## orthorhombic cupric sulfate (CuSO4) in Pnma
DFT (r2SCAN) results
Cu spin magnetic moment m_s: 0.71 Bohr magnetons
experimental value: ordered moment 0.83 μB (for Cu, 4.2 K)